Computed values

| Compound | Space group | Method | Result |
|---|---|---|---|
| monoclinic C₈H₆AgN₃O₂ | P2₁/c | HSE06 hybrid DFT | calculated monolayer band gap 3.54 eV |
| monoclinic BaCa₂SnBr₈ | P2/m | r²SCAN+rVV10 | normalized first moment of the occupied Br 4p projected density of states about the VBM -2.08 eV |